{"formula": "ScIr₂Sn₂", "sg": "P3̄m1", "xc": "r²SCAN", "cell volume per atom [Å³ per atom]": 19}